DFT results

formula & space group & system & method & outer atoms move out from slab middle (Ga) [Å] \\
\hline
Ta$_{4}$GaC$_{3}$ & P6$_{3}$/mmc, #194 & (10-10) surface, Ga (out of Ta$_{2}$GaC$_{2}$) termination above 2 Ta (out of Ta$_{4}$C$_{2}$), 2 C (out of Ta$_{2}$GaC$_{2}$), Ta$_{2}$Ga (out of Ta$_{2}$GaC$_{2}$), Ta$_{2}$C$_{2}$ (out of Ta$_{4}$C$_{2}$), Ta$_{2}$C$_{2}$ (out of Ta$_{2}$GaC$_{2}$) and Ta$_{2}$GaC$_{2}$ & r2SCAN & -0.16 \\